{"formula": "MoP2", "sg": "C2/m", "xc": "r2SCAN", "cell volume V (12 atoms) [Å³]": 175.7, "volume per atom [Å³]": 14.64}
{"formula": "Rb3Cu5O4", "sg": "P21/c, monoclinic", "xc": "r2SCAN", "conventional cell volume (Z = 4) [Å³]": 996.5}
{"formula": "Ba4MgAg", "sg": "P4/mmm, tetragonal", "xc": "r2SCAN", "unit cell volume (6 atoms) [Å³]": 284.6}
{"formula": "Co2PdSi2", "sg": "P4/mbm, tetragonal", "xc": "r2SCAN", "cell volume V (Z = 2) [Å³]": 115.4, "volume per atom [Å³]": 11.54}
{"formula": "ordered CdSe0.6Te0.4", "sg": "I-4m2, tetragonal", "xc": "r2SCAN", "unit cell volume [Å³]": 626.1, "number of atoms in the cell": 20}
{"formula": "Ir5ZnAl4", "sg": "P4/mmm", "xc": "PBEsol", "cell volume (10 atoms) [Å³]": 133.4, "volume per atom [Å³]": 13.34}
{"formula": "Mo2Ru7Co3", "sg": "Pm, monoclinic", "xc": "r2SCAN", "conventional cell volume (Z = 1) [Å³]": 157.6}
{"formula": "Nb4Pt", "sg": "C2/m, monoclinic", "xc": "HSE06", "cell volume [Å³]": 170.5, "number of formula units Z": 2}
{"formula": "Ag6AlSb", "sg": "Pmm2, orthorhombic", "xc": "PET-OMAD-S (machine-learned potential)", "unit cell volume [Å³]": 139.6, "number of formula units Z": 1}
{"formula": "O3-NaRhO2", "xc": "PBEsol", "unit cell volume (hexagonal axes) [Å³]": 129.3, "number of formula units Z": 3, "volume per atom [Å³]": 10.78}
{"formula": "LuPdPb", "sg": "P-62m, hexagonal", "xc": "r2SCAN", "unit cell volume [Å³]": 196.1, "number of atoms in the cell": 9}
{"formula": "Fe2WBr12", "sg": "P-31m, trigonal", "xc": "r2SCAN+rVV10", "conventional cell volume [Å³]": 421.6, "number of atoms in the cell": 15}
{"formula": "MgGeAs2", "sg": "Pna21, orthorhombic", "xc": "PBEsol", "unit cell volume (Z = 4) [Å³]": 394.6, "volume per atom [Å³]": 24.66}
{"formula": "C14H20O5", "sg": "P21, monoclinic", "xc": "r2SCAN+rVV10", "unit cell volume (78 atoms) [Å³]": 617.8, "volume per atom [Å³]": 7.920}
{"formula": "alpha-VO(SO4)", "xc": "r2SCAN+U+rVV10", "unit cell volume (Z = 2) [Å³]": 153.7}
{"formula": "V2RhPd5", "sg": "Pbam, orthorhombic", "xc": "r2SCAN", "volume of the unit cell [Å³]": 230.1, "number of formula units Z": 2, "volume per atom [Å³]": 14.38}
{"formula": "YRhNiB2C", "sg": "I-4m2", "xc": "LAK", "cell volume (Z = 2) [Å³]": 141.3}
{"formula": "CrAsSe", "sg": "P213, cubic", "xc": "r2SCAN", "cell volume V (12 atoms) [Å³]": 229.9}
{"formula": "HfSe2", "sg": "P21/c, monoclinic", "xc": "r2SCAN", "unit cell volume (12 atoms) [Å³]": 279.8, "volume per atom [Å³]": 23.32}
{"formula": "LaPt2Sn", "sg": "R-3m, rhombohedral", "xc": "r2SCAN+SOC", "conventional cell volume (hexagonal axes) [Å³]": 272.7, "number of formula units Z": 3}
{"formula": "HfTi3As2", "sg": "I4mm, tetragonal", "xc": "r2SCAN", "unit-cell volume [Å³]": 199.4, "number of formula units Z": 2}
{"formula": "Ru2PtNiSi4", "sg": "Pm, monoclinic", "xc": "PBE", "conventional cell volume (8 atoms) [Å³]": 110.2, "volume per atom [Å³]": 13.78}
{"formula": "Mg2NiCu", "sg": "P63mc, hexagonal", "xc": "PBE", "unit cell volume (Z = 2) [Å³]": 125.8}
{"formula": "SrPbLuTaO6", "sg": "P21, monoclinic", "xc": "r2SCAN", "unit cell volume [Å³]": 281.0, "number of formula units Z": 2, "volume per atom [Å³]": 14.05}
{"formula": "CdCu2SiSe4", "sg": "I-42m, tetragonal", "xc": "HSE06", "cell volume (16 atoms) [Å³]": 363.6}
{"formula": "LaLuAl2O6", "sg": "Imm2, orthorhombic", "xc": "PBEsol", "cell volume (20 atoms) [Å³]": 208.2}
{"formula": "TaNb2", "sg": "Fd-3m", "xc": "PET-OMat-S (machine-learned potential)", "cell volume V [Å³]": 453.6, "number of atoms in the cell": 24}
{"formula": "AgZn2ScO4", "sg": "P-3m1", "xc": "r2SCAN", "cell volume V [Å³]": 102.4, "number of formula units Z": 1, "volume per atom [Å³]": 12.80}
{"formula": "Mg2(PO4)Cl", "sg": "Pna21, orthorhombic", "xc": "r2SCAN", "conventional cell volume (Z = 4) [Å³]": 417.3}
{"formula": "MoTeSe", "sg": "P63mc, hexagonal", "xc": "r2SCAN+rVV10", "unit-cell volume (Z = 2) [Å³]": 137.8}
{"formula": "vacancy-ordered double perovskite Cs2PbCl6", "xc": "PET-MAD-S 1.6 (machine-learned potential)", "unit cell volume (36 atoms) [Å³]": 1171}
{"formula": "InGaB2P4", "sg": "Amm2", "xc": "BEEF-vdW", "conventional cell volume [Å³]": 274.5, "number of formula units Z": 2}